First-principles data

r2SCAN+rVV10 predicts that Mg4MnSe5 [I-4] has a distance to the next valence band of its spin of 0.01 eV.